DFT results

| Formula | Space group | System | Theory | Remark | Result |
|---|---|---|---|---|---|
| ordered In₀.₂Al₀.₈P₀.₈As₀.₂ | No. 82 | - | DD-r2SCANH | - | calculated direct gap Eg,dir 2.953 eV |
| Fe₄Ni₅Rh₄ | No. 87 | - | r2SCAN | - | plasma frequency 4.08 eV; root mean square (RMS) electron velocity on the Fermi surface 4.04 ×10⁵ m/s; product of resistivity and mean free path 14.5 ×10⁻¹⁶ Ω m²; current spin polarization 62 % |
| Y₅HfRh₆ | No. 71 | - | r2SCAN | - | mean formation energy of a set of vacancies 1.10 eV |
| ordered Sb₂Se₂.₆₂₅S₀.₃₇₅ | No. 2 | S vacancy, crystallographic site 2i, (x, y, z) = (0.12, 0.81, 0.3) | r2SCAN+rVV10 with HSE06 band edges | further charges may be stable | zero-phonon line (ZPL) for electron capture at q = +1 0.89 eV; dFC (electron capture, initial charge state +1) 0.54 eV; average vibrational quantum for electron capture by a centre of charge +1 12 meV; lower-bound Huang-Rhys factor for capture of an electron by the defect with charge +1 43.6; classical barrier for electron capture by multiphonon emission at a center of charge +1 0.06 eV |
| BaHf₂N₃ | No. 63 | (010)-oriented surface | r2SCAN | - | specific surface energy 0.5 J/m² |
| Mn₂OF₃ | No. 63 | - | r2SCAN+U | - | electron band mass 0.75 m0 |
| Pca21 ZrO2(210) on Pmc21 AlGaN2(100) [wurtzite (11-20)] | - | - | r2SCAN+rVV10 | - | interfacial work of separation 2.13 J/m²; shortest film–substrate distance 1.81 Å; interface dipole barrier -0.51 eV |
| C2/c Y2GeO5(10-1) on P21/c Ag2SiS3(001) | - | - | r2SCAN+rVV10 | - | interfacial work of separation 0.74 J/m²; shortest film–substrate distance 2.20 Å; interface dipole barrier -0.28 eV |